{"formula": "C12H8ClNO2S2", "sg": "P-1", "xc": "r²SCAN+rVV10", "C–H nearest-neighbor distance [Å]": 1.08, "O–N nearest-neighbor distance [Å]": 1.23, "nearest-neighbour C–C distance [Å]": 1.38, "C–Cl nearest-neighbor distance [Å]": 1.74, "C–S nearest-neighbor distance [Å]": 1.78}
{"formula": "Cu3Te2Se", "sg": "Imm2", "xc": "r2SCAN", "Cu–Se nearest-neighbor distance [Å]": 2.35, "Cu–Te nearest-neighbor distance [Å]": 2.53}
{"formula": "Pd2CuGa8", "sg": "C2/m", "xc": "r2SCAN", "Pd–Ga nearest-neighbor distance [Å]": 2.47, "Cu–Ga nearest-neighbor distance [Å]": 2.52, "nearest-neighbour Ga–Ga distance [Å]": 2.55}
{"formula": "CaFeRhP2", "sg": "I-4m2", "xc": "r2SCAN", "Fe–P nearest-neighbor distance [Å]": 2.32, "Rh–P nearest-neighbor distance [Å]": 2.32, "Ca–P nearest-neighbor distance [Å]": 3.09}